Ba2CoBr6 (P21/c) by r2SCAN+U+rVV10 shifted to the HSE06 gap => direct-transition absorption onset at α = 1 × 10⁴ cm⁻¹ 3.89 eV, calculated blueshift of the absorption onset from the bandgap 0.04 eV, direct-transition absorption onset at α = 10 × 10⁴ cm⁻¹ 4.77 eV, coefficient of direct absorption for 589 nm light 0.00 per μm, maximum theoretical PV efficiency for a 0.5-micrometer-thick absorber (direct absorption only) 0.1 %
YIn₂(BO₃)₃ (P3̄c1, no. 165) by evGW0 from r2SCAN => Eg^dir (evGW₀) 6.92 eV